Computed values

1. Ru2CuAl2Ga (I4/mmm), in the unit cell of Fe2CuAl2Ga: DFT-PBEsol average DOS within approximately ±0.4 eV of the Fermi level 0.418 states/eV per atom
2. WSeS (tungsten sulfoselenide) (P-3m1), T = 600 K: r²SCAN+rVV10 phononic part of the thermal conductivity 26 W m⁻¹ K⁻¹, isotopically pure lattice thermal conductivity 27 W m⁻¹ K⁻¹, κL at 100 nm grain size 13 W m⁻¹ K⁻¹, thermal diffusivity due to phonons 13 mm²/s, heat capacity at constant volume (Cv) 2.07 MJ/(m³ K), heat-capacity-weighted anharmonic linewidth-to-frequency ratio in percent 0.42
3. Ti5Ge3 (P63/mcm), Cu on the Ti site (Cu_Ti) (15-fold site), sublattice concentration 1/20: DFT-r2SCAN a 7.529 Å, cell parameter along the c axis 5.216 Å, average distance from the impurity site to the 15 nearest atoms 3.037 Å, ΔV_atom/V_atom -0.445 %
4. HfZrAu4Cu2Zn4 (C2/m): r²SCAN+SOC average DOS within approximately ±0.4 eV of the Fermi level 0.457 states/eV per atom